Calculated properties

Formula, Symmetry, Method, Result
VF3, P21/c, r2SCAN+U, V atomic magnetic moment μ(V) 1.53 μ_B
ZrCuGa, Imm2, r2SCAN meta-GGA, interband ε_2 at 0.5 eV 41; interband ε_2 at 0.75 eV 36; interband ε_2 at 1 eV 27; interband ε_2 at 1.25 eV 20; interband ε_2 at 1.5 eV 18; interband ε_2 at 2 eV 15
platinum(II) sulfate, I222, r2SCAN+rVV10 shifted to the HSE06 gap, refractive index along the a axis at 589 nm 1.86; refractive index n along [010] at λ = 589 nm 1.78; refractive index along the c axis at 589 nm 2.14
Pd5GeSb, P4/mmm, r2SCAN meta-GGA, L* 79; CIE 1976 a* coordinate 0.00; CIE b* 1; chroma in the CIE L*a*b* colour space 1